Simulation summary

| formula | symmetry | case | theory | E_form [eV atom⁻¹] |
|---|---|---|---|---|
| SnTiS3Se | Cm, No. 8 | isolated sheet, number of layers: 1 | r2SCAN+D3(BJ) | -0.89 |